FeSi-type osmium monosilicide (#198) by HSE06 => computed band-gap energy 1.1 eV; vs measured: band gap = 0.34 eV (cubic)